Y2MoTe3O12 (Pnma)
functional: r2SCAN+rVV10
bulk/shear modulus ratio: 1.53
P-wave velocity V_P: 4.69 km/s
v_t: 2.77 km/s
mean acoustic wave velocity: 3.07 km/s
Debye temperature θ_D: 381 K
minimum lattice thermal conductivity: 0.99 W/(m K)

trigonal Dy2O2Se (P-3m1, trigonal)
functional: GGA-PBEsol
E_f: -3.06 eV atom⁻¹